First-principles data

Within hybrid DFT (HSE06), SiSe2 (space group Cmc21) is found to have a computed bandgap of 1.8 eV. Measurements on SiSe2 (phase not stated) find a band gap of 2.4 eV.
NiRhCu6 intermetallic (space group P4/mmm) was studied in DFT (r2SCAN), where its computed bandgap equals 0.0 eV.